First-principles data

V5In in Cmmm by DFT-r2SCAN → resistivity times mean free path along worst axis 33.6 ×10⁻¹⁶ Ω m²